Q: What does PBE give for HfOF2 (space group P21/c)?
A: The volume of the conventional unit cell (16 atoms) is 217.8 Å³.

Task: estimate the r2SCAN result for SiTeS (space group C2/m, No. 12).
Answer: conventional cell volume 394.0 Å³, number of formula units Z 4 and volume per atom 32.83 Å³

Task: estimate the r2SCAN+U result for La3TiO6 (space group P1, No. 1).
Answer: unit cell volume (80 atoms) 1155 Å³

Task: estimate the r2SCAN result for TbAsO4 (space group I41/amd).
Answer: unit cell volume 317.3 Å³, number of formula units Z 4 and volume per atom 13.22 Å³

Q: What does r2SCAN+U give for Cs3BaCu4(SO4)8 (space group P1, No. 1)?
A: The cell volume is 695.0 Å³, the number of formula units Z is 1 and the volume per atom is 14.48 Å³.

Task: estimate the rev-vdW-DF2 result for Pb2TiTaO6 (space group P4/mmm, No. 123).
Answer: unit cell volume (Z = 1) 129.3 Å³ and volume per atom 12.93 Å³

Q: What does TPSS give for Ti3Ta3Al2C4 (space group P3m1, No. 156)?
A: The unit cell volume is 154.4 Å³, the number of formula units Z is 1 and the volume per atom is 12.87 Å³.

Task: estimate the r2SCAN+D3(BJ) result for cubic boron antimonide.
Answer: volume of the unit cell 143.4 Å³, number of atoms in the cell 8 and volume per atom 17.92 Å³